HfAs2O7 [P21/c], V_{O} defect, site 4e at 0.46 0.07 0.36 / DD-RSH-CAM (remark: further charges may be stable) / (+2/0) transition level above the valence band: 3.89 eV / (+2/0) transition level below the conduction band: 4.98 eV
corundum (Al2O3), (C_{Al} + V_{Al}) complex / HSE06 hybrid DFT / (0/-1) acceptor level above the valence band: 1.42 eV / (0/-1) acceptor level below the conduction band: 6.69 eV / (-1/-2) double acceptor level above the valence band: 1.71 eV / (-1/-2) double acceptor level below the conduction band: 6.39 eV
Cd3Se2S [Cc], Se on Cd's site, site 4a at 0.0 0.24 0.51 / HSE06 hybrid DFT (remark: further charges may be stable) / (+2/+1) double donor level above the valence band: 0.20 eV / (+2/+1) double donor level below the conduction band: 1.49 eV / (+1/0) donor level above the valence band: 0.56 eV / (+1/0) donor level below the conduction band: 1.13 eV
Rb2YScTe4 (rubidium yttrium scandium telluride) [P2/m], V_{Rb} defect, site 1a at 0 0 0 / HSE06 hybrid DFT (remark: further charges may be stable) / (0/-1) acceptor level above the valence band: 0.04 eV / (0/-1) acceptor level below the conduction band: 1.72 eV